Simulation summary

SevenNet-0 (machine-learned potential) predicts that Zr4GaC2S (space group P-6m2) has a unit-cell volume (8 atoms) of 132.4 Å³.
LDA gives ordered MgGe₀.₅Si₀.₅As₂ (space group I-4) a unit-cell volume (16 atoms) of 375.1 Å³.